DFT results

crystal, space group, method, remark, result
tetragonal BrCdCl2Rb, #123, DFT (PBEsol), -, cell volume (Z = 1) 145.5 Å³
orthorhombic C2Ge3Sn3, #25, HSE06 hybrid DFT, -, volume of the unit cell 158.5 Å³; number of atoms in the cell 8; volume per atom 19.82 Å³
hexagonal GaGeRb, #194, HSE06 hybrid DFT, -, cell volume V (6 atoms) 183.5 Å³
trigonal HfS8Sn3, #164, PBE+D3(BJ), -, unit cell volume (12 atoms) 268.4 Å³; volume per atom 22.37 Å³
KLiMg2Bi2, P4mm, PET-OMat-S (machine-learned potential), -, unit-cell volume 199.1 Å³; number of formula units Z 1
orthorhombic zinc gallium telluride (ZnGa2Te4), #42, PET-OMat-S (machine-learned potential), -, unit cell volume 883.0 Å³; number of atoms in the cell 28
trigonal O6PbRuTe, #149, HSE06 hybrid DFT, -, volume of the conventional unit cell (9 atoms) 128.5 Å³
rhombohedral C3W2Zr2, #160, PET-OMat-S (machine-learned potential), -, "unit cell volume (hexagonal axes, Z = 3) 269.6 Å³"
monoclinic scandium arsenate (ScAsO4), #14, r2SCAN+rVV10, -, unit-cell volume 123.6 Å³; number of atoms in the cell 12; volume per atom 10.30 Å³
orthorhombic ZIS (ZnIn2S4), #55, DFT (PBE), -, unit cell volume (14 atoms) 319.3 Å³
monoclinic Cd3MgO6Zn2, #8, PBE+D3, -, unit cell volume 346.5 Å³; number of formula units Z 2
ilmenite-type sodium manganese trichloride, -, r2SCAN+rVV10, -, "cell volume V (hexagonal axes, Z = 6) 680.6 Å³"
hexagonal CLaNi4, #191, DFT (PBE), -, unit cell volume (Z = 2) 154.8 Å³; volume per atom 12.90 Å³
monoclinic P3Sr, #12, r2SCAN+rVV10, -, volume of the conventional unit cell 706.9 Å³; number of atoms in the cell 32; volume per atom 22.09 Å³
orthorhombic CaCuO2, #59, HSE06 hybrid DFT, -, unit cell volume (8 atoms) 93.38 Å³
Pd5BiTe, P4/mmm, r2SCAN meta-GGA, -, cell volume V 129.0 Å³; number of formula units Z 1
Co6TiSiGe5, P6mm, DFT (PBEsol), -, cell volume 160.9 Å³; number of atoms in the cell 13
orthorhombic MoPt, #51, MACE-MPA-0 (machine-learned potential), -, conventional cell volume 60.82 Å³; number of formula units Z 2
TiAl3-type InPd3, #139, HSE06 hybrid DFT, -, volume of the conventional unit cell (Z = 2) 128.2 Å³; volume per atom 16.03 Å³
β-UO3, P21, "PET-OMat (a learned potential that was trained on PBE), at its own relaxed structure and not DFT's", in space group P2_1/m, conventional cell volume 638.0 Å³; number of formula units Z 10; volume per atom 15.95 Å³
hexagonal BSi3Ta5, #193, r2SCAN meta-GGA, -, cell volume 261.5 Å³; number of atoms in the cell 18
orthorhombic AgCuHgI4, #16, DFT (PBE), -, conventional cell volume 263.4 Å³; number of atoms in the cell 7; volume per atom 37.63 Å³
tetragonal Co4GaNi3, #123, DFT (PBEsol), -, unit-cell volume (8 atoms) 85.82 Å³
rhombohedral Ga4NiRu2Y, #166, HSE03, -, "unit-cell volume (hexagonal axes, Z = 3) 380.5 Å³"